First-principles data

Q: What does PBEsol+D3(BJ) give for SiI4 (silicon tetraiodide) [#121]?
A: The volume of the conventional unit cell (10 atoms) is 371.4 Å³.

Task: estimate the AM05 result for Ti2NbVS8 [#47] (remark: doubtful).
Answer: unit-cell volume (12 atoms) 226.3 Å³

Q: What does r²SCAN give for La2PtTe [#166]?
A: The unit cell volume (hexagonal axes, 12 atoms) is 375.2 Å³.

Q: What does r²SCAN-L give for HfRh2Cu [Fm-3m]?
A: The volume of the conventional unit cell is 240.8 Å³, the number of formula units Z is 4 and the volume per atom is 15.05 Å³.

Q: What does optPBE-vdW give for Ti2Br4ICl [#6]?
A: The unit cell volume is 243.0 Å³ and the number of formula units Z is 1.

Q: What does SevenNet-0 (machine-learned potential) give for V3CoN2 [P63/mmc]?
A: The unit cell volume is 119.3 Å³ and the number of formula units Z is 2.

Q: What does r²SCAN give for SrPdSn2 [#63]?
A: The unit cell volume is 420.6 Å³ and the number of formula units Z is 4.

Task: estimate the r²SCAN+rVV10 result for TlGdS2 [#194].
Answer: volume of the unit cell 210.1 Å³ and number of formula units Z 2

Q: What does r²SCAN give for B2 NiSi [Pm-3m]?
A: The volume of the unit cell is 21.94 Å³, the number of atoms in the cell is 2 and the volume per atom is 10.97 Å³.

Task: estimate the PBE result for rock salt vanadium carbide.
Answer: cell volume V (Z = 4) 72.43 Å³ and volume per atom 9.053 Å³

Task: estimate the MS1 result for SiGe3N4O2 [#1].
Answer: cell volume V 133.1 Å³, number of atoms in the cell 10 and volume per atom 13.31 Å³

Task: estimate the r²SCAN result for ScHfPtCu [#216].
Answer: volume of the unit cell (16 atoms) 279.0 Å³

Q: What does r²SCAN give for CaNiGa [#129]?
A: The volume of the unit cell (6 atoms) is 119.0 Å³ and the volume per atom is 19.84 Å³.

Q: What does SevenNet-0 (machine-learned potential) give for Sc9B3InSn2 [#164]?
A: The unit cell volume is 306.4 Å³ and the number of atoms in the cell is 15.

Task: estimate the HSE06+D3 result for Cd2ZnSe3 [#36].
Answer: unit cell volume (Z = 4) 617.3 Å³ and volume per atom 25.72 Å³

Task: estimate the PBE result for NiFe [C2/m].
Answer: unit-cell volume (8 atoms) 90.86 Å³